## BiK3S3 (P2_13)
r2SCAN+rVV10 results
volume of the conventional unit cell (28 atoms): 821.2 Å³

## LiAl5Sb4Te2 (C2)
r2SCAN results
volume of the conventional unit cell (48 atoms): 1419 Å³

## BiCdCs (P4/nmm)
r2SCAN results
volume of the conventional unit cell (6 atoms): 236.1 Å³

## AlPt2 (I4/mmm)
vdW-DF-cx results
volume of the conventional unit cell: 87.18 Å³
number of formula units Z: 2

## delta-TiN
RPBE results
volume of the conventional unit cell (Z = 4): 78.48 Å³

## Mn2Rb6O5 (C2/m)
PBE+U results
volume of the conventional unit cell: 635.2 Å³
number of formula units Z: 2

## Co7Rb4Ge2 (R-3m)
PBE results
volume of the conventional unit cell (hexagonal axes): 968.8 Å³
number of atoms in the cell: 39

## Sn2Pb4STe5 (P3m1)
PBEsol results
volume of the conventional unit cell: 374.7 Å³
number of formula units Z: 1
volume per atom: 31.22 Å³

## MoTaO4 (P-42_1m)
r2SCAN+U results
volume of the conventional unit cell: 144.1 Å³
number of formula units Z: 2

## RuGa2Al6 (P-62m)
HISS results
volume of the conventional unit cell: 141.5 Å³
number of atoms in the cell: 9

## Ca2Pd2Zn (C2/m)
PBEsol results
volume of the conventional unit cell (10 atoms): 207.1 Å³

## TaZrC2 (P-4m2)
PBEsol results
volume of the conventional unit cell: 59.32 Å³
number of atoms in the cell: 4

## zircon-type CeSiO4
r2SCAN+U results
volume of the conventional unit cell: 305.0 Å³
number of formula units Z: 4

## Ir2Mo (P2_1/m)
r2SCAN results
volume of the conventional unit cell (Z = 4): 173.9 Å³

## NiWP2 (P6_3/mmc)
r2SCAN results
volume of the conventional unit cell: 107.4 Å³
number of formula units Z: 2
volume per atom: 13.43 Å³

## Ca2Pd2Ga3 (C2/m)
r2SCAN results
volume of the conventional unit cell: 280.0 Å³
number of formula units Z: 2